## La2SiO5(−101)/Ni(001) interface
r2SCAN+rVV10 with HSE06 band edges results
Schottky barrier to the conduction band: 2.82 eV

## Sr2AuGa7 (P4mm)
r2SCAN meta-GGA results
crystallographic density Dx: 6.81 g/cc

## corundum-type Ti2O3 (R-3c), (01-12) surface, ending in O over Ti
r2SCAN meta-GGA results
work function φ: 2.9 eV
experiment: Ti2O3 (R-3c): work function 3.9 eV (single crystal, (10-12) face, UHV cleaved)

## Tl2PbGe2S6 (C2/c)
r2SCAN+rVV10 results
E_hull: 5 meV/atom
cohesion energy: 3.65 eV atom⁻¹
crystallographic density Dx: 5.53 g/cc
SOC-corrected formation energy: -0.468 eV atom⁻¹

## Zr2CTe (R3m)
r2SCAN meta-GGA results
shear modulus G: 100 GPa
elastic modulus (E): 243 GPa

## CaSi7N10 (Pc)
r2SCAN meta-GGA results
maximum longitudinal piezoelectric stress coefficient: 1.55 C/m²
maximum longitudinal piezoelectric strain constant: 9.6 pC/N
highest piezoelectric d constant for shear deformation: 25.6 pC/N
absolute value of the hydrostatic piezoelectric charge coefficient: 4.5 pC/N
longitudinal piezoelectric g constant maximised over direction: 71.2 mV m/N
largest squared electromechanical coupling coefficient for thickness vibration: 7.6 %

## Sc5GaTe4 (I4/m)
r2SCAN meta-GGA results
heat of formation: -1.2 eV atom⁻¹

## B2AsN (P-4m2), +1.5% isotropic strain within the (001) plane
DFT (PBEsol) results
E(ε) − E(0): 5.264 meV/atom
average in-plane stress (tensile positive): 6.286 GPa

## CaAgP(10-10) grown on SnS2(0001)
r2SCAN+rVV10 results
work of separation W_sep: 0.78 J/m2
d_min (film–substrate): 2.68 Å
interfacial dipole energy: -1.81 eV

## Sr3FeVReO9 (P3m1)
r2SCAN meta-GGA results
remark: the magnetic order is undecided
largest local moment: 3.73 Bohr magnetons
saturation magnetic polarisation Js: 0.00 T
magnitude of the spin polarisation of the Fermi-level density of states: 0.00 %

## Al2Ge (P6_3/mmc)
rVV10 results
lowest zone-center optical phonon frequency (negative if imaginary): 43.75 cm^-1

## Y2Mo4O15 (P21/c)
r2SCAN meta-GGA results
F_vib including zero-point energy at 50 K: 71 meV/atom
F_vib including zero-point energy at 100 K: 69 meV/atom
F_vib including zero-point energy at 200 K: 57 meV/atom
F_vib including zero-point energy at 298 K: 38 meV/atom
F_vib including zero-point energy at 600 K: -55 meV/atom
F_vib including zero-point energy at 1000 K: -232 meV/atom